Calculated properties

At the DFT-r2SCAN level, face-centered cubic Nd shows a plasma frequency of 5.01 eV, a rms Fermi velocity of 5.17 ×10⁵ m/s and a resistivity times mean free path of 10.2 ×10⁻¹⁶ Ω m². According to DFT-r2SCAN, monoclinic Hf$_{2}$ZrNiPd$_{3}$As$_{4}$ (Pm) has a plasma frequency of 1.04 eV, a rms Fermi velocity of 2.95 ×10⁵ m/s, a resistivity times mean free path of 139 ×10⁻¹⁶ Ω m², a lowest plasma frequency of 0.87 eV, a highest plasma frequency of 1.19 eV and a resistivity times mean free path along best axis of 99.6 ×10⁻¹⁶ Ω m². According to DFT-r2SCAN, ZrMnP (P21/m) has a plasma frequency of 1.97 eV, a rms Fermi velocity of 2.17 ×10⁵ m/s, a resistivity times mean free path of 30.2 ×10⁻¹⁶ Ω m², a lowest plasma frequency of 1.73 eV, a highest plasma frequency of 2.25 eV and a resistivity times mean free path along best axis of 25.2 ×10⁻¹⁶ Ω m². At the DFT-r2SCAN level, orthorhombic V$_{6}$Mo$_{5}$Pd (Immm) shows a plasma frequency of 4.36 eV, a rms Fermi velocity of 4.57 ×10⁵ m/s, a resistivity times mean free path of 12.7 ×10⁻¹⁶ Ω m², a lowest plasma frequency of 4.08 eV, a highest plasma frequency of 4.79 eV and a resistivity times mean free path along best axis of 11.0 ×10⁻¹⁶ Ω m². According to DFT-r2SCAN, rhombohedral Y$_{2}$Ru$_{3}$Zn (R$\bar{3}$m) has a plasma frequency of 4.24 eV, a rms Fermi velocity of 4.67 ×10⁵ m/s, a resistivity times mean free path of 13.5 ×10⁻¹⁶ Ω m², a lowest plasma frequency of 3.92 eV, a highest plasma frequency of 4.39 eV and a resistivity times mean free path along best axis of 12.2 ×10⁻¹⁶ Ω m². According to DFT-r2SCAN, monoclinic MnAu$_{8}$Zn$_{2}$ (C2/m) has a plasma frequency of 6.31 eV, a rms Fermi velocity of 10.2 ×10⁵ m/s, a resistivity times mean free path of 13.3 ×10⁻¹⁶ Ω m², a lowest plasma frequency of 5.93 eV, a highest plasma frequency of 6.66 eV and a resistivity times mean free path along best axis of 12.2 ×10⁻¹⁶ Ω m². At the DFT-r2SCAN level, orthorhombic AgGa$_{3}$Al (Pmma) shows a plasma frequency of 6.23 eV, a rms Fermi velocity of 9.58 ×10⁵ m/s, a resistivity times mean free path of 13.0 ×10⁻¹⁶ Ω m², a lowest plasma frequency of 5.46 eV, a highest plasma frequency of 7.07 eV and a resistivity times mean free path along best axis of 10.2 ×10⁻¹⁶ Ω m². At the DFT-r2SCAN level, monoclinic Mn$_{2}$Pd$_{8}$Te (C2/m) shows a plasma frequency of 3.10 eV, a rms Fermi velocity of 3.60 ×10⁵ m/s, a resistivity times mean free path of 20.4 ×10⁻¹⁶ Ω m², a lowest plasma frequency of 2.90 eV, a highest plasma frequency of 3.26 eV and a resistivity times mean free path along best axis of 19.0 ×10⁻¹⁶ Ω m². According to DFT-r2SCAN, triclinic Zn$_{6}$Ga$_{2}$Al (P$\bar{1}$) has a plasma frequency of 9.48 eV, a rms Fermi velocity of 13.9 ×10⁵ m/s, a resistivity times mean free path of 8.08 ×10⁻¹⁶ Ω m², a lowest plasma frequency of 8.47 eV, a highest plasma frequency of 10.14 eV and a resistivity times mean free path along best axis of 7.43 ×10⁻¹⁶ Ω m². At the DFT-r2SCAN level, monoclinic La$_{3}$Pd$_{4}$Ga$_{2}$ (C2/m) shows a plasma frequency of 3.18 eV, a rms Fermi velocity of 3.41 ×10⁵ m/s, a resistivity times mean free path of 18.4 ×10⁻¹⁶ Ω m², a lowest plasma frequency of 2.49 eV, a highest plasma frequency of 3.64 eV and a resistivity times mean free path along best axis of 14.5 ×10⁻¹⁶ Ω m². According to DFT-r2SCAN, orthorhombic Mg$_{6}$GaSn$_{2}$ (Immm) has a plasma frequency of 3.67 eV, a rms Fermi velocity of 6.79 ×10⁵ m/s, a resistivity times mean free path of 26.3 ×10⁻¹⁶ Ω m², a lowest plasma frequency of 3.60 eV, a highest plasma frequency of 3.76 eV and a resistivity times mean free path along best axis of 25.1 ×10⁻¹⁶ Ω m². According to DFT-r2SCAN, ZrCo6Ge6 (P6/mmm) has a plasma frequency of 3.48 eV, a rms Fermi velocity of 3.31 ×10⁵ m/s, a resistivity times mean free path of 15.4 ×10⁻¹⁶ Ω m², a lowest plasma frequency of 2.24 eV, a highest plasma frequency of 5.13 eV and a resistivity times mean free path along best axis of 7.61 ×10⁻¹⁶ Ω m². According to DFT-r2SCAN, monoclinic Ti$_{3}$PdC (C2/m) has a plasma frequency of 2.12 eV, a rms Fermi velocity of 1.82 ×10⁵ m/s, a resistivity times mean free path of 21.9 ×10⁻¹⁶ Ω m², a lowest plasma frequency of 1.94 eV, a highest plasma frequency of 2.24 eV and a resistivity times mean free path along best axis of 19.3 ×10⁻¹⁶ Ω m². At the DFT-r2SCAN level, trigonal Zr$_{2}$Ni$_{6}$Zn (P$\bar{3}$m1) shows a plasma frequency of 3.59 eV, a rms Fermi velocity of 3.42 ×10⁵ m/s, a resistivity times mean free path of 13.9 ×10⁻¹⁶ Ω m², a lowest plasma frequency of 2.94 eV, a highest plasma frequency of 4.62 eV and a resistivity times mean free path along best axis of 8.98 ×10⁻¹⁶ Ω m². According to DFT-r2SCAN, hexagonal Y$_{2}$Ni$_{7}$Al$_{12}$ (P$\bar{6}$) has a plasma frequency of 3.27 eV, a rms Fermi velocity of 4.87 ×10⁵ m/s, a resistivity times mean free path of 23.7 ×10⁻¹⁶ Ω m², a lowest plasma frequency of 2.05 eV, a highest plasma frequency of 4.86 eV and a resistivity times mean free path along best axis of 11.3 ×10⁻¹⁶ Ω m². According to r2SCAN+U, tetragonal GaCrSnO$_{6}$ (P4$_{2}$nm) has a plasma frequency of 0.23 eV, a rms Fermi velocity of 1.02 ×10⁵ m/s, a resistivity times mean free path of 953 ×10⁻¹⁶ Ω m², a lowest plasma frequency of 0.23 eV, a highest plasma frequency of 0.24 eV and a resistivity times mean free path along best axis of 883 ×10⁻¹⁶ Ω m².